First-principles data

We ran PET-OMAD-S (machine-learned potential) on Ti2AlB6 [#166] and found that its cell volume (hexagonal axes, 27 atoms) is 226.7 Å³.
We ran rSCAN on CrMoC2 [#166] and found that its cell volume (hexagonal axes, 12 atoms) is 115.9 Å³ and its volume per atom is 9.659 Å³.
We ran DFT (PBEsol) on KBiHf2O6 [#123] and found that its cell volume is 135.7 Å³ and its number of formula units Z is 1.
When Li7V2O4F7 [#5] is calculated with r2SCAN+U, the cell volume (40 atoms) is 383.6 Å³ and the volume per atom is 9.590 Å³.
We ran DFT (PBEsol) on Co2PBi [P-6m2] and found that its cell volume is 59.60 Å³ and its number of atoms in the cell is 4.
We ran MACE-MPA-0+D3(BJ) (machine-learned potential) on Al2SeSBr2 [#2] and found that its cell volume (12 atoms) is 330.5 Å³.
We ran r2SCAN meta-GGA on CsRbSr2Cl6 [Amm2] and found that its cell volume is 665.5 Å³ and its number of atoms in the cell is 20.
We ran DFT-LDA on Zr2GeAsTe2 [P-4m2] and found that its cell volume is 124.2 Å³ and its number of atoms in the cell is 6.
We ran r2SCAN meta-GGA on CaAl2HfO6 [#123] and found that its cell volume is 96.42 Å³ and its number of formula units Z is 1.
We ran DFT (PBEsol) on Ba3HfZr2O9 [#65] and found that its cell volume is 437.3 Å³, its number of formula units Z is 2 and its volume per atom is 14.58 Å³.
We ran MACE-MPA-0 (machine-learned potential) on CsCl-type LaHg [#221] and found that its cell volume is 60.25 Å³ and its number of formula units Z is 1.
We ran PET-OMat-S (machine-learned potential) on Ag2GeS2Se [Cmc21] and found that its cell volume is 579.8 Å³ and its number of formula units Z is 4.
We ran HSE06 hybrid DFT on PdBr2 [#205] and found that its cell volume (Z = 4) is 269.1 Å³ and its volume per atom is 22.43 Å³.
When ScNiB4 [Cmmm] is calculated with r2SCAN meta-GGA, the cell volume is 209.3 Å³ and the number of atoms in the cell is 24.
We ran MACE-MPA-0 (machine-learned potential) on Sr2As2O2S3 [#12] and found that its cell volume (18 atoms) is 376.6 Å³.
When Ta3NbNi8 [P3m1] is calculated with PET-MAD-S 1.6 (machine-learned potential), the cell volume is 151.4 Å³, the number of formula units Z is 1 and the volume per atom is 12.62 Å³.